PBE run on L1₂-ordered AgPt3 finished: conventional cell volume = 63.84 Å³, number of atoms in the cell = 4, volume per atom = 15.96 Å³
HSE06 run on Ti4IrZn (space group P4/mmm) finished: cell volume = 94.03 Å³, number of formula units Z = 1
r2SCAN run on BaSc2Te4O12 (space group P-1) finished: volume of the unit cell (19 atoms) = 321.7 Å³, volume per atom = 16.93 Å³
PET-MAD-S 1.6 (machine-learned potential) run on CrB-type YGe (space group Cmcm) finished: unit cell volume (8 atoms) = 182.9 Å³
MACE-MPA-0 (machine-learned potential) run on Mn3Ni (space group P-6m2) finished: volume of the conventional unit cell (4 atoms) = 44.21 Å³
r2SCAN+D4 run on Zn2Si (space group Fm-3m) finished: volume of the unit cell (Z = 4) = 196.7 Å³
r2SCAN run on ZrTaGaC (space group P63mc) finished: conventional cell volume (Z = 2) = 123.4 Å³
PET-OMAD-S (machine-learned potential) run on Rh2Ir (space group Immm) finished: unit cell volume = 82.00 Å³, number of atoms in the cell = 6
PBEsol run on PdCu2 (space group P-3m1) finished: unit cell volume = 37.72 Å³, number of atoms in the cell = 3
r2SCAN+rVV10 run on MgCd2Se2Te (space group Imm2) finished: volume of the conventional unit cell = 356.4 Å³, number of formula units Z = 2, volume per atom = 29.70 Å³
LDA run on CoAgCu2 (space group P2/m) finished: cell volume V = 48.38 Å³, number of atoms in the cell = 4
r2SCAN run on YPdSb (space group P63mc) finished: cell volume V = 135.0 Å³, number of atoms in the cell = 6